Calculated properties

DFT (PBEsol) predicts that BaZn2O3 (#36) has a cell volume V (24 atoms) of 353.3 Å³. r²SCAN+SOC predicts that PdCu4Sb (F-43m) has a unit cell volume (24 atoms) of 330.9 Å³. HSE06 hybrid DFT predicts that RuGeSi (#189) has a unit cell volume of 129.2 Å³ and a number of atoms in the cell of 9. r2SCAN meta-GGA gives NaGeTcO5 (#15) a cell volume of 391.0 Å³ and a number of formula units Z of 4. DFT-LDA gives B20 RuGe (#198) a conventional cell volume of 110.5 Å³ and a number of formula units Z of 4. DFT-LDA predicts that In2AlN2As (P3m1) has a volume of the unit cell (6 atoms) of 100.1 Å³. DFT-LDA gives Co2AuIn (#123) a unit-cell volume (Z = 1) of 54.77 Å³ and a volume per atom of 13.69 Å³. r²SCANh gives BaPt (Fm-3m) a volume of the unit cell of 262.3 Å³ and a number of formula units Z of 4. PBE+U predicts that ZrTi3S2O6 (#12) has a volume of the conventional unit cell of 321.0 Å³, a number of formula units Z of 2 and a volume per atom of 13.37 Å³. r2SCAN meta-GGA predicts that Sr2CuNiO4 (#132) has a conventional cell volume (16 atoms) of 211.8 Å³ and a volume per atom of 13.24 Å³. Stillinger-Weber (force field) predicts that Cd3Hg3Se2Te4 (C222) has a conventional cell volume (24 atoms) of 762.9 Å³ and a volume per atom of 31.79 Å³. MACE-MPA-0 (machine-learned potential) predicts that cubic perovskite SrNbO3 (#221) has a cell volume (Z = 1) of 67.86 Å³. DFT (PBE) predicts that NaLi2CuTiSe4 (#111) has a cell volume V (Z = 1) of 227.3 Å³. r2SCAN meta-GGA predicts that CaO2 (#15) has a cell volume (Z = 4) of 147.7 Å³. CHGNet 0.3.0 (machine-learned potential) gives RuSe2 (#58) a conventional cell volume (Z = 2) of 114.1 Å³ and a volume per atom of 19.01 Å³. SevenNet-l3i5 (machine-learned potential) gives TiWC (#156) a conventional cell volume (Z = 1) of 37.88 Å³. r²SCAN+rVV10 gives K2Sb4S7 (C2/c) a conventional cell volume of 1399 Å³ and a number of atoms in the cell of 52. DFT (PBEsol) predicts that Ba2MgAs2 (#36) has a unit cell volume of 631.0 Å³ and a number of formula units Z of 4. r2SCAN meta-GGA gives Ru2AlP (P4/mmm) a cell volume V of 50.93 Å³ and a number of atoms in the cell of 4. DFT-LDA gives MAX-phase Ti2CGe a conventional cell volume of 101.5 Å³ and a number of formula units Z of 2. MACE-MPA-0 (machine-learned potential) predicts that SrPt5 (#191) has a cell volume (Z = 1) of 115.2 Å³ and a volume per atom of 19.20 Å³. r2SCAN meta-GGA predicts that MoPt (#123) has a volume of the unit cell of 30.29 Å³, a number of formula units Z of 1 and a volume per atom of 15.15 Å³. PBEsol+D3(BJ) predicts that SrBiO3 (R-3) has a volume of the unit cell (hexagonal axes) of 470.3 Å³, a number of atoms in the cell of 30 and a volume per atom of 15.68 Å³. r²SCAN+D3(BJ)-ATM gives KAgTiF6 (#149) a volume of the unit cell of 151.5 Å³ and a number of formula units Z of 1. r²SCAN-L gives antifluorite K2Se (#225) a conventional cell volume of 444.7 Å³, a number of atoms in the cell of 12 and a volume per atom of 37.06 Å³. r2SCAN meta-GGA gives TaNi2Ge3 (#123) a volume of the conventional unit cell (Z = 1) of 85.71 Å³ and a volume per atom of 14.29 Å³. r²SCAN+SOC predicts that Ca2PSb2 (#71) has a cell volume V (Z = 2) of 262.2 Å³. r²SCAN+rVV10 gives BaCu2 (#227) a unit-cell volume of 492.6 Å³ and a number of atoms in the cell of 24. optB88-vdW gives VCoGe2 (#129) a unit cell volume (8 atoms) of 112.6 Å³. r²SCAN+U+rVV10 predicts that PbTiO2 (#29) has a unit-cell volume of 1267 Å³ and a number of formula units Z of 20. r2SCAN meta-GGA gives Th4Si3As (Pm-3m) a unit cell volume of 221.3 Å³ and a number of formula units Z of 1. r²SCAN+D3(BJ) gives Mo3Re2S10 (#8) a conventional cell volume (30 atoms) of 535.0 Å³.